Computed values

formula  symmetry  functional  result
tetragonal ThYN2  P4/mmm, tetragonal  DFT (r2SCAN)  unit-cell volume 64.44 Å³; number of atoms in the cell 4; volume per atom 16.11 Å³
monoclinic Cr3K2CsTe6  C2/m, monoclinic  DFT (r2SCAN)  unit cell volume (Z = 2) 743.2 Å³
La2Be2GeSi  P63mc  DFT (PBEsol)  conventional cell volume 239.4 Å³; number of formula units Z 2
rhombohedral AlGa4Sb5  R3m, rhombohedral  PET-MAD-S 1.6 (machine-learned potential)  cell volume V (hexagonal axes, 30 atoms) 871.0 Å³
monoclinic Ni4CuO5  C2/m, monoclinic  r2SCAN+rVV10  unit cell volume 362.0 Å³; number of atoms in the cell 40
orthorhombic AuYSrS3  Cmcm, orthorhombic  DFT (r2SCAN)  unit-cell volume (Z = 4) 549.3 Å³
trigonal CdLiRbS2  P3m1, trigonal  TPSSh  volume of the conventional unit cell 124.5 Å³; number of atoms in the cell 5; volume per atom 24.90 Å³
tetragonal InCsF2Cl2  P4/mmm, tetragonal  PBEsol+D3(BJ)  volume of the conventional unit cell (Z = 1) 145.6 Å³; volume per atom 24.27 Å³
orthorhombic KFr3H4  Cmmm, orthorhombic  r2SCAN+rVV10  volume of the unit cell 486.1 Å³; number of formula units Z 2
tetragonal CdTl  P4/mmm, tetragonal  AM05  cell volume V 50.81 Å³; number of atoms in the cell 2; volume per atom 25.40 Å³
monoclinic SnPb4S2Se3  Cm, monoclinic  PET-OMat-S (machine-learned potential)  conventional cell volume 567.6 Å³; number of formula units Z 2; volume per atom 28.38 Å³
cubic Sn5Si3  P-43m, cubic  DFT (PBEsol)  cell volume 230.4 Å³; number of formula units Z 1; volume per atom 28.80 Å³
TiWRe2  Fm-3m  DFT (LDA)  cell volume V 233.8 Å³; number of formula units Z 4
orthorhombic ZnMgBaS3  Cmcm, orthorhombic  DFT (r2SCAN)  cell volume V (24 atoms) 534.5 Å³; volume per atom 22.27 Å³
wurtzite GaN  -  GFN1-xTB (tight binding)  volume of the unit cell 51.84 Å³; number of formula units Z 2
orthorhombic Sn3Ni7Y2  Cmce, orthorhombic  DFT (r2SCAN)  unit cell volume 1517 Å³; number of formula units Z 8